Zn4HgS3Se2 (Imm2, orthorhombic) (-2.4% biaxial strain in the (100) plane) was studied in DFT-HSE06, where its calculated energy band gap equals 2.1 eV.

Within r2SCAN+U+rVV10, Cu2MoO4(SeO3) (P21/c) is found to have a ΔE_f of -1.2 eV/atom.